r2SCAN meta-GGA predicts that Ag3AlGa2S6 (space group P31c) has a unit cell volume of 448.0 Å³ and a number of atoms in the cell of 24.